First-principles data

Crystal & Symmetry & Theory & Remark & Formation enthalpy [eV per atom] \\
\hline
In5GaP4Sb2 & C222 & MS2 & doubtful: it includes the strain energy of another functional's geometry & -0.14 \\
Pr$_3$Ag$_3$Sb$_4$ & I$\bar{4}$3d & r2SCAN+rVV10 & - & -0.83 \\
GaAl$_4$N$_2$As$_3$ & I$\bar{4}$m2 & HSE06 & - & -0.57 \\
Ag$_6$Au$_5$Ga & Immm & r²SCAN & - & -0.07 \\
Cu$_3$MnSe$_2$S$_2$ & Cmm2 & r²SCAN & - & -0.43 \\
AlNbO$_4$ (aluminum niobate) & I4$_1$md & r2SCANh & - & -3.05 \\
BaSr$_2$MgAs$_2$O & I4mm & MACE-MPA-0 (machine-learned potential) & - & -1.38 \\
MgMo$_3$S$_4$ & P$\bar{1}$ & r²SCAN & - & -0.98 \\